Computed values

At the r2SCAN meta-GGA level, cubic F6GeZn [Fm-3m] shows an effective mass of electrons of 0.45 m0. At the DFT (PBEsol) level, triclinic GaInLi2SSe3 [P1] shows an effective mass of electrons of 0.24 m0. According to DFT (PBEsol), monoclinic CaO8V3 [P21/m] (remark: doubtful: the gap is so narrow that the bands may be inverted) has an effective mass of electrons of 2.81 m0. At the r²SCAN+rVV10 level, Sr2GeSe4 [P21] shows an effective mass of electrons of 0.86 m0. According to r²SCAN+rVV10, rhombohedral Br6Na2Te [R-3] has an effective mass of electrons of 2.00 m0. At the r2SCAN meta-GGA level, cubic AgF6Fr2Sc [Fm-3m] shows an effective mass of electrons of 0.54 m0. At the HISS level, monoclinic In2PSb [Cm] shows an effective mass of electrons of 0.06 m0. At the r2SCAN meta-GGA level, orthorhombic InLaO3 [Imma] shows an effective mass of electrons of 0.46 m0. According to r²SCAN+rVV10, Cs2Cu2ZrTe4 [C222] has an effective mass of electrons of 0.62 m0. According to r2SCAN meta-GGA, KCo5S8 [C2/m] has an effective mass of electrons of 2.30 m0. According to r²SCAN+rVV10, triclinic Ag2BaGeSTe3 [P1] has an effective mass of electrons of 0.46 m0. According to r²SCAN+rVV10, triclinic C3H7ClN8 [P-1] has an effective mass of electrons of 5.20 m0. According to r2SCAN meta-GGA, monoclinic Ca2IrMgO6 [C2/m] has an effective mass of electrons of 1.20 m0. According to vdW-DF-cx, rhombohedral MgS3Se2Zn4 [R3m] has an effective mass of electrons of 0.15 m0. According to GAM, hexagonal Bi2CN2O2 [P63/mmc] (remark: doubtful) has an effective mass of electrons of 0.78 m0. At the TASK level, monoclinic CsHP [C2/m] shows an effective mass of electrons of 0.73 m0. According to r²SCAN+rVV10, rhombohedral Cl6Pu [R-3] has an effective mass of electrons of 14.00 m0. At the r²SCAN+rVV10 level, triclinic C12H32Br2CuO10 [P-1] shows an effective mass of electrons of 9.80 m0. According to r²SCAN+rVV10, SnHgSe2 [P63mc] (remark: doubtful: the gap is so narrow that the bands may be inverted) has an effective mass of electrons of 0.22 m0. According to r2SCAN meta-GGA, SrBi2Ta2O9 [I4/mmm] has an effective mass of electrons of 0.50 m0. According to r²SCAN+rVV10, triclinic C14H40Si6 [P-1] has an effective mass of electrons of 0.70 m0. At the r2SCAN meta-GGA level, monoclinic Ga3InN4 [Cm] shows an effective mass of electrons of 0.15 m0. At the HSE06 hybrid DFT level, CdP2 [Pna21] (at 3 GPa) shows an effective mass of electrons of 0.47 m0. According to r2SCAN meta-GGA, orthorhombic NpO6PaRb [Imma] has an effective mass of electrons of 4.40 m0.